crystal & symmetry & method & remark & result \\
\hline
Sr$_{6}$Y$_{2}$O$_{9}$ & P$\bar{3}$m1, No. 164 & r2SCAN+rVV10 & - & magnetic moment per formula unit 0.00 μB \\
LaNi$_{4}$Pt & Cmmm, No. 65 & r²SCAN & - & total spin moment per formula unit 1.80 μB \\
MnLi$_{4}$Au & Cmmm, No. 65 & HSE & not the ground state & magnetic moment 0.00 μB/formula unit \\
Rh$_{12}$Te$_{5}$ & I4/m, No. 87 & r²SCAN & - & total magnetic moment per formula unit 0.00 μB \\
PdNi6 & C2/m & r²SCAN & another spin order may be lower & total spin moment 4.76 μB/formula unit \\
CaCoO$_{3}$ & Imma, No. 74 & r²SCAN & - & magnetic moment per formula unit 2.47 μB \\
Ti$_{5}$In$_{2}$Sb & I4/mcm, No. 140 & r²SCAN & - & magnetic moment 0.00 μB per formula unit \\
CsFe$_{2}$SbP & Cmcm, No. 63 & AM05 & another spin order may be lower & net moment 1.19 μB per formula unit \\